Calculated properties

[r²SCAN+rVV10 with HSE06 band edges] β-ThCl4(101)/mullite-type Bi2Al4O9(100) interface, coincidence cell 2: valence-band edge of ThCl4 above that of Bi2Al4O9 = -2.67 eV, conduction-band edge of ThCl4 above that of Bi2Al4O9 = -1.45 eV
[r²SCAN] tetragonal IrNi3Zr2Si4 in P-4m2, tetragonal: magnetic moment = 0.00 μ_B/atom
[DD-RSH-CAM] cubic TiSrO3 in Pm-3m, cubic, Zr at the Sr position (remark: further charges may be stable; The perfect crystal gains by a distortion that a defect or a carrier set off in another calculation, so it is probably unstable at 0 K, and these numbers are for the undistorted form): FWHM at 300 K of the luminescence from hole capture by a centre of charge +1 = 0.75 eV
[r²SCAN] orthorhombic HfO2 in Pca2_1, orthorhombic, defect pair of Al at the Hf position and Ti at the Hf position (remark: Al_Hf–Ti_Hf(-6) may not be converged): metastable transition level ε(5-/6-) measured from the VBM = 5.10 eV
[r²SCAN] cubic CoNbSi in F-43m, cubic, +1.5% uniaxial strain along [111]: lowest optical-branch frequency at the BZ center (negative for an imaginary mode) = 279.9 cm-1, directionally averaged lattice thermal conductivity κL at 300 K = 35.24 W/m-K, κph(300 K) perpendicular to the c axis = 35.64 W/m-K, c-axis κ_lat at 300 K = 34.45 W/m-K, average lattice thermal conductivity of the isotopically pure crystal at 300 K = 35.42 W/m-K
[r²SCAN] (001) orthorhombic ScAsS3 surface in Pnma, orthorhombic: γ_surf = 0.06 J/m2
[r²SCAN] monoclinic YTlK2O4 in P2/m, monoclinic: n-type DOS effective mass = 0.37 m_e, Nc at 300 K = 5.7e+18 per cm³, gap to the next-higher conduction band = 3.25 eV, hole effective mass mh* = 2.3 m_e, valence band DOS mass = 6.2 m_e, effective density of states in the valence band at 300 K = 3.9e+20 per cm³
[LDA] trigonal Pb2SnSe3 in P-3m1, trigonal: elastic stiffness c44 = 54.64 GPa, isotropic Poisson ratio (VRH) = 0.251, longitudinal sound speed in the polycrystalline material = 3.633 km/s, transverse sound velocity vt of the polycrystalline aggregate = 2.096 km/s, Debye temperature ΘD from the average sound velocity = 232.1 K
[r²SCAN] monoclinic InZnIrCa in C2/m, monoclinic: N(EF) = 0.51 per eV per atom
[r²SCAN+rVV10] rhombohedral InY2As in R-3m, rhombohedral: Drude plasma frequency = 3.92 eV, root-mean-square Fermi velocity = 6.30 ×10⁵ m/s, ρ·λ = 20.9 ×10⁻¹⁶ Ω m², lowest free-carrier plasma energy = 3.08 eV, maximum Drude plasma frequency = 4.28 eV, ρλ product along the best axis = 17.9 ×10⁻¹⁶ Ω m²
[r²SCAN] BaZnSn2 in Cmcm: Zn quadrupolar coupling magnitude = 3.68 MHz, highest pure quadrupole resonance frequency of zinc = 1.10 MHz
[r²SCAN+U] orthorhombic Al2FeO4 in Imma, orthorhombic: calculated band-gap energy = 2.70 eV
[HISS] (001) tetragonal Rh4YGe2 surface in P4_2/mnm, tetragonal, 9.6 Å film (remark: doubtful: it includes the strain energy of another functional's geometry): γ_surf = 2.17 J/m2
[r²SCAN with spin–orbit coupling] monoclinic Cs3H3P2O8 in Cm, monoclinic: energy separation of the spin-split valence bands = 0.00 meV, spin-splitting energy ΔE (CB) = 0.00 meV
[r²SCAN+rVV10] monoclinic Hg2Sn2STe2Se in Pm, monoclinic: density of states within about 0.2 eV of the Fermi energy = 0.307 states/eV per atom
[r²SCAN] Y6In3O in Cmc21: per-atom electron population of the occupied Y(4d) states = 1.9, centroid of the occupied Y 4d PDOS (EF = 0) = -1.65 eV, per-atom electron population of the occupied In(5s) states = 1.2, centroid of the occupied In 5s PDOS (EF = 0) = -5.79 eV, per-atom electron population of the occupied In(5p) states = 2.5, centroid of the occupied In 5p PDOS (EF = 0) = -1.81 eV
[r²SCAN with spin–orbit coupling] monoclinic GaAgSeS in Cc, monoclinic, positive charge carriers (holes): Seebeck coefficient at 600 K and a carrier concentration of 1e+18 cm⁻³ = 646 uV/K, Seebeck coefficient at 600 K and a carrier concentration of 1e+19 cm⁻³ = 450 uV/K, Seebeck coefficient at 600 K and a carrier concentration of 1e+20 cm⁻³ = 268 uV/K, Seebeck coefficient at 600 K and a carrier concentration of 1e+21 cm⁻³ = 132 uV/K
[r²SCAN] (110) orthorhombic Cu2CaO3 surface in Pmmn, orthorhombic, outermost layer a half layer of O, subsurface Cu, O and Ca: γ_surf = 1.03 J/m2
[r²SCAN] orthorhombic GaAlCu5Ca in Cmcm, orthorhombic: density of states within about 0.4 eV of the Fermi energy = 0.299 states/eV per atom
[r²SCAN] EuGeSbO6 in P312: average volume of europium atoms by Bader partitioning = 15.7 Å^3, average volume of germanium atoms by Bader partitioning = 6.1 Å^3, average volume of antimony atoms by Bader partitioning = 8.9 Å^3, average volume of oxygen atoms by Bader partitioning = 13.7 Å^3
[r²SCAN] orthorhombic Na2CsBO3 in Pmmn, orthorhombic: E_above_hull = 0.0 meV atom⁻¹, cohesive energy (E_coh) = 4.63 eV per atom, mass per unit volume = 3.93 g/cm^3
[PBEsol] rhombohedral ScCdPS in R3m, rhombohedral, on the lattice of CdInPS: calculated minimum direct band gap = 2.047 eV
[r²SCAN] tetragonal Pt2PdRh in P4/mmm, tetragonal: Drude plasma frequency = 7.40 eV, root-mean-square Fermi velocity = 4.78 ×10⁵ m/s, ρ·λ = 4.89 ×10⁻¹⁶ Ω m², lowest free-carrier plasma energy = 7.28 eV, maximum Drude plasma frequency = 7.47 eV, ρλ product along the best axis = 4.83 ×10⁻¹⁶ Ω m²
[r²SCAN] Zn2GaV3O11 in P-1: electron effective mass at 8° from [101] = 6.8 m_e, electron effective mass at 9° from [1−1−1] = 9.4 m_e, electron effective mass at 16° from [110] = 17 m_e
[MACE-MPA-0 (machine-learned potential)] CdAc2O4 in I4/mmm, on the lattice of MgAc2O4: lowest optical-branch frequency at the BZ center (negative for an imaginary mode) = -103.1 cm-1
[r²SCAN] NiIrTe6 in R-3: E_f = -0.11 eV per atom
[r²SCAN] orthorhombic Ni2CeLaGe4 in Amm2, orthorhombic: per-atom electron population of the occupied Ce(4f) states = 1.1, centroid of the occupied Ce 4f PDOS (EF = 0) = -0.42 eV, per-atom electron population of the occupied Ni(3d) states = 8.9, centroid of the occupied Ni 3d PDOS (EF = 0) = -2.21 eV, per-atom electron population of the occupied Ge(4s) states = 1.4, centroid of the occupied Ge 4s PDOS (EF = 0) = -8.85 eV
[r²SCAN+rVV10] Mg3Sc2Al8Te8S10 in P-3m1, (0001) surface: semilocal electron affinity χ = E_vac − EC = 5.12 eV, surface semi-local DFT ionization potential (IP) = 7.30 eV
[r²SCAN] Ag2SnSiS4 in Pmn21: elastic modulus c44 = 4.5 GPa, elastic modulus c55 = 15.7 GPa, elastic modulus c66 = 10.8 GPa
[r²SCAN] tetragonal NiCoTi6 in I4/mmm, tetragonal: per-atom electron population of the occupied Ti(3d) states = 3.0, centroid of the occupied Ti 3d PDOS (EF = 0) = -1.39 eV, per-atom electron population of the occupied Co(3d) states = 7.8, centroid of the occupied Co 3d PDOS (EF = 0) = -2.44 eV, per-atom electron population of the occupied Ni(3d) states = 8.8, centroid of the occupied Ni 3d PDOS (EF = 0) = -2.53 eV
[SCAN+rVV10] rhombohedral AlIn4NSb4 in R3m, rhombohedral: density of states within about 0.2 eV of the Fermi energy = 0.143 states/eV per atom
[r²SCAN+rVV10] (021) orthorhombic SmBr3 surface in Cmcm, orthorhombic, outermost layer Br, subsurface Sm (remark: 4f levels left out): mean in-plane tensile surface stress = 0.4 N/m